Simulation summary

| formula | system | method | binding energy of one added H atom [eV] | volume that one added H atom takes up [Å³] | change of the cell's net moment with one H atom added [μB] |
|---|---|---|---|---|---|
| β-magnesium orthosilicate | hydrogen in an interstitial position (H_i) | DFT (r2SCAN) | -3.16 | 2.4 | 1 |